formula & space group & case & theory & remark & result & experiment \\
\hline
amorphous Ta80Ni20 & - & - & r2SCAN & a learned potential made the glass; some cells are partly ordered; this method failed its lab check & total thermal conductivity at 300 K 5.37 W/(m K); electronic thermal conductivity at 300 K 4.83 W/(m K); vibrational thermal conductivity at 300 K 0.54 W/(m K) & - \\
monoclinic Mg5O6Zn & C2/m & Dy at the Zn position (DyZn), defect formation energy minimized over growth conditions & r²SCAN with HSE06 band edges & - & formation energy with Fermi level in mid gap 1.22 eV & - \\
orthorhombic ClLiO4 & Pnma & - & r2SCAN & - & formation energy -0.65 eV/atom & formation enthalpy -381 kJ/mol (298.15 K) \\
tetragonal AgOScSe & P4/nmm & - & PBEsol & - & electron effective mass 0.22 m_e & - \\
cubic TeTi3 & Pm-3m & - & mBEEF & doubtful & mean Fermi velocity 2.510 10⁵ m/s & - \\
tetragonal Ba2In3Pd4Zn & P-4m2 & - & r2SCAN & - & interband ε2 (3 eV) 6.7; interband ε2 (5 eV) 3.8 & - \\
CoPt4Cu2 & Cmmm & - & r2SCAN & - & unscreened plasma energy of free electrons 5.10 eV; least unscreened plasma energy over polarisations 3.77 eV; plasmonic quality −ε1/ε2 at 633 nm 0.53; sunlight absorbed by an opaque piece 30 %; daylight through a 10 nm film 19 %; width of hyperbolic range 0.00 eV & - \\
monoclinic RhS6Ta2 & C2/m & - & r²SCAN+rVV10 & - & elastic constant (C44) 37.9 GPa; elastic constant (C55) 18.1 GPa; elastic constant (C66) 12.2 GPa; elastic constant (C15) 4.6 GPa; elastic constant (C25) 4.1 GPa; elastic constant (C35) 21.3 GPa & - \\
Sr2PtAgSn2 & Pmc21 & - & r2SCAN & - & interband ε2 (0.5 eV) 55; interband ε2 (0.75 eV) 34; interband ε2 (1 eV) 26; interband ε2 (1.25 eV) 17; interband ε2 (1.5 eV) 12; interband ε2 (2 eV) 10 & - \\
m-O2Zr & - & Sc–Ga complex (ScZr–GaZr) & HSE06 & - & binding energy (positive if they attract) (Fermi level at mid-gap) -0.09 eV; binding energy (positive if they attract) (Fermi level at the conduction band's bottom) -0.09 eV & - \\
orthorhombic AgO4PtSc & Imma & - & r2SCAN & - & volume 13.0 Å³/atom & - \\
fluorite CeO2 & - & - & r2SCAN & - & mean static permittivity 27.9; mean polar phonon 67 meV; mean phonon 37 meV & static permittivity 21.2 \\
PdPt2Ag6 & C2/m & - & r2SCAN & - & volume 16.6 Å³/atom & - \\
cubic GaPt3 & Pm-3m & lattice parameters set to Pt3Pb values & PET-MAD-S 1.6 (machine-learned potential) & - & lowest optical phonon at the zone centre (negative if imaginary) -48.78 cm⁻¹ & - \\
rhombohedral Ca3O4Sn & R-3m & - & r2SCAN & without spin-orbit coupling & calculated band gap 0.00 eV & - \\
tetragonal Ge3Pd4ScSr2 & P-4m2 & - & r2SCAN & - & colour CIELAB (L*) 75; colour CIELAB (a*) 5; colour CIELAB (b*) 1; colour CIELAB (C*) 5 & - \\
monoclinic O11S2Si6 & C2 & - & HSE06 & - & calculated least direct gap 3.29 eV & - \\
La2V2N5 & P1 & - & r2SCAN & - & nearest neighbours (V–N) 1.71 Å; nearest neighbours (La–N) 2.46 Å & - \\
argyrodite ClLi6O5P & - & electrons & r²SCAN + spin-orbit coupling & - & Seebeck coefficient at 300 K (doping 1e+18 per cm³) -424 μV/K; Seebeck coefficient at 300 K (doping 1e+19 per cm³) -232 μV/K; Seebeck coefficient at 300 K (doping 1e+20 per cm³) -79 μV/K & - \\
BaPd & Cmcm & - & r2SCAN & - & wavelength (dip in reflectance) 450 nm; reflectance (dip in reflectance) 39 % & - \\
triclinic BiNbO6Ti & P1 & T = 300 K & r2SCAN & - & lattice thermal conductivity 2.4 W/(m K); isotopically pure lattice thermal conductivity 2.4 W/(m K); lattice thermal conductivity in 100 nm grains 1.9 W/(m K); lattice thermal diffusivity 1.0 mm²/s; isochoric heat capacity 2.39 MJ/(m³ K); heat capacity weighted anharmonic linewidth percent of frequency 3.7 & - \\
CsPbBr3 & Cmcm & -1% uniaxial strain along [100] & PET-OMat-S (machine-learned potential) & - & energy relative to the unstrained cell 0.272 meV/atom; uniaxial stress, positive in tension -0.211 GPa & - \\
orthorhombic B4Ca2Ir5 & Fmmm & - & r2SCAN & - & field gradient Vzz (Ca) 2.67 ×10²¹ V/m²; field gradient's asymmetry (Ca) 0.99; quadrupole coupling size (Ca) 2.64 MHz; highest NQR line (Ca) 0.506 MHz; field gradient Vzz (B) 0.95 ×10²¹ V/m²; field gradient's asymmetry (B) 0.75 & - \\
monoclinic Ge4HfNi4Ti2Zr & Pm & - & r2SCAN & - & lowest optical phonon at the zone centre (negative if imaginary) 112.9 cm⁻¹ & - \\